compound, space group, measured, theory, result
Sc₂ZrN, Immm, -, HSE06, electronic density of states near the Fermi level (within about 0.2 eV) 0.594 states/eV per atom; mean Fermi speed 3.483 10⁵ m/s
FeS, Cmme, "FeS (phase not stated): density = 4.84 g/cm³ (293 K), bulk modulus = 73 GPa", r2SCAN+rVV10, G 22.1 GPa; E 54.1 GPa; Poisson's ratio 0.22; calculated density 3.98 g cm⁻³; K 26.4 GPa; universal anisotropic index 2.7